Formula, Space group, Case, Theory, Remark, Result
Mg2Rh5GaB2, #127, "B 1s core level, reference: ZrB2, in space group 191", r2SCAN, -, Fermi-referenced EB 188.11 eV; core-level binding energy shift 0.21 eV; initial-state shift 0.49 eV; final-state contribution to the core-level shift -0.28 eV
low-temperature Ni3Sn2, -, "Sn 3d core level, reference: white tin, in space group 141", r2SCAN, -, Fermi-referenced EB 484.92 eV; core-level binding energy shift 0.02 eV; initial-state shift -0.18 eV; final-state contribution to the core-level shift 0.20 eV
ZrCu2Zn20, Fd-3m, "Cu 2p core level, reference: copper, in space group 225", r2SCAN, -, Fermi-referenced EB 933.79 eV; core-level binding energy shift 1.09 eV; initial-state shift 1.12 eV; final-state contribution to the core-level shift -0.03 eV
CoNi3Si8, #221, Ni 2p3/2 core level, HSE06, -, Fermi-referenced EB 852.58 eV
ordered TiGe0.25Si0.75, #11, "Ti 2p core level, reference: titanium, in space group 194", r2SCAN, -, Fermi-referenced EB 453.97 eV; core-level binding energy shift 0.17 eV; initial-state shift 0.10 eV; final-state contribution to the core-level shift 0.07 eV
CePt3Al2, #191, "Pt 4f core level, reference: platinum, in space group 225", r2SCAN, -, Fermi-referenced EB 72.27 eV; core-level binding energy shift 1.20 eV; initial-state shift 0.60 eV; final-state contribution to the core-level shift 0.60 eV
Fe3Al2Si4, #63, "Si 2p core level, reference: silicon, in space group 227", r2SCAN, -, Fermi-referenced EB 99.52 eV; core-level binding energy shift 0.73 eV; initial-state shift 0.86 eV; final-state contribution to the core-level shift -0.12 eV
selenospinel CuRh2Se4, -, "Cu 2p core level, reference: copper, in space group 225", r2SCAN, -, Fermi-referenced EB 932.26 eV; core-level binding energy shift -0.44 eV; initial-state shift -0.45 eV; final-state contribution to the core-level shift 0.01 eV
Ti9Se2, Pbam, "Se 3d core level, reference: 2H-NbSe2, in space group 194", r2SCAN, -, Fermi-referenced EB 55.50 eV; core-level binding energy shift 2.40 eV; initial-state shift 2.16 eV; final-state contribution to the core-level shift 0.25 eV
Cu2Al3, #164, "Al 2p core level, reference: aluminium, in space group 225", r2SCAN, -, Fermi-referenced EB 72.97 eV; core-level binding energy shift 0.27 eV; initial-state shift 0.16 eV; final-state contribution to the core-level shift 0.11 eV
antiperovskite Ba3SnO, Pm-3m, Sn 3d5/2 core level, HSE06, "The crystal has few states at the Fermi level, so the lifted electron may raise that level in the supercell, and the energy with it. In r2SCAN such crystals' lines lay up to 0.8 eV above those with the electron taken out", Fermi-referenced EB 481.39 eV
damiaoite (PtIn2), -, "Pt 4f core level, reference: platinum, in space group 225", r2SCAN, -, Fermi-referenced EB 71.77 eV; core-level binding energy shift 0.70 eV; initial-state shift -0.07 eV; final-state contribution to the core-level shift 0.77 eV
TbOs2Si2, I4/mmm, "Os 4f core level, reference: osmium, in space group 194", r2SCAN, -, Fermi-referenced EB 49.53 eV; core-level binding energy shift -1.17 eV; initial-state shift -1.34 eV; final-state contribution to the core-level shift 0.17 eV
Pt2Si, I4/mmm, "Si 2p core level, reference: silicon, in space group 227", r2SCAN, -, Fermi-referenced EB 100.28 eV; core-level binding energy shift 1.49 eV; initial-state shift 1.60 eV; final-state contribution to the core-level shift -0.11 eV